Calculated properties

Crystal  Symmetry  System  Theory  Result
orthorhombic YMgAlS$_4$  No. 74  absolute temperature 600 K  r2SCAN  lattice contribution to the thermal conductivity 3.2 W/(m·K); phonon thermal conductivity of the isotopically pure crystal 3.2 W/(m·K); lattice thermal conductivity κ$_L$ for 100 nm grains 2.2 W/(m·K); lattice thermal diffusivity 1.7 mm²/s; isochoric heat capacity Cv 1.87 MJ/(m³ K); anharmonic phonon line width in % of frequency (heat-capacity-weighted average) 4.2
α-magnesium hydride  No. 136  absolute temperature 600 K  r2SCAN  lattice contribution to the thermal conductivity 15 W/(m·K); phonon thermal conductivity of the isotopically pure crystal 16 W/(m·K); lattice thermal conductivity κ$_L$ for 100 nm grains 12 W/(m·K); lattice thermal diffusivity 5.0 mm²/s; isochoric heat capacity Cv 3.04 MJ/(m³ K); anharmonic phonon line width in % of frequency (heat-capacity-weighted average) 4.4
orthorhombic BaSrMgAsP  No. 36  absolute temperature 300 K  r²SCAN+rVV10  lattice contribution to the thermal conductivity 3.0 W/(m·K); phonon thermal conductivity of the isotopically pure crystal 3.0 W/(m·K); lattice thermal conductivity κ$_L$ for 100 nm grains 1.9 W/(m·K); lattice thermal diffusivity 2.2 mm²/s; isochoric heat capacity Cv 1.34 MJ/(m³ K); anharmonic phonon line width in % of frequency (heat-capacity-weighted average) 1.5
stillwellite-type barium borophosphate  -  absolute temperature 600 K  r2SCAN  κ$_{lat}$ (a axis) 1.0 W/(m·K); phonon thermal conductivity along b 1.0 W/(m·K); lattice thermal conductivity along the c axis 3.0 W/(m·K)
tetragonal Ba$_3$Cu$_2$O$_4$F$_2$  No. 139  absolute temperature 300 K  r2SCAN  lattice contribution to the thermal conductivity 3.6 W/(m·K); phonon thermal conductivity of the isotopically pure crystal 3.6 W/(m·K); lattice thermal conductivity κ$_L$ for 100 nm grains 3.0 W/(m·K); lattice thermal diffusivity 1.5 mm²/s; isochoric heat capacity Cv 2.37 MJ/(m³ K); anharmonic phonon line width in % of frequency (heat-capacity-weighted average) 3.2
monoclinic Sm$_2$NiMnO$_6$  No. 14  absolute temperature 300 K  r²SCAN+U  lattice contribution to the thermal conductivity 6.9 W/(m·K); phonon thermal conductivity of the isotopically pure crystal 7.1 W/(m·K); lattice thermal conductivity κ$_L$ for 100 nm grains 4.1 W/(m·K); lattice thermal diffusivity 2.4 mm²/s; isochoric heat capacity Cv 2.89 MJ/(m³ K); anharmonic phonon line width in % of frequency (heat-capacity-weighted average) 1.8
rhombohedral MgIn$_2$N$_2$  No. 166  absolute temperature 300 K  r2SCAN  κ$_{lat}$ (a axis) 9.9 W/(m·K); phonon thermal conductivity along b 9.9 W/(m·K); lattice thermal conductivity along the c axis 9.2 W/(m·K)
monoclinic Mg$_3$Se$_2$S  No. 9  absolute temperature 300 K  r²SCAN+rVV10  lattice contribution to the thermal conductivity 12 W/(m·K); phonon thermal conductivity of the isotopically pure crystal 13 W/(m·K); lattice thermal conductivity κ$_L$ for 100 nm grains 5.9 W/(m·K); lattice thermal diffusivity 8.1 mm²/s; isochoric heat capacity Cv 1.51 MJ/(m³ K); anharmonic phonon line width in % of frequency (heat-capacity-weighted average) 0.78
monoclinic YAsP$_4$  No. 11  absolute temperature 600 K  r2SCAN  lattice contribution to the thermal conductivity 3.9 W/(m·K); phonon thermal conductivity of the isotopically pure crystal 3.9 W/(m·K); lattice thermal conductivity κ$_L$ for 100 nm grains 2.7 W/(m·K); lattice thermal diffusivity 2.0 mm²/s; isochoric heat capacity Cv 1.89 MJ/(m³ K); anharmonic phonon line width in % of frequency (heat-capacity-weighted average) 2.1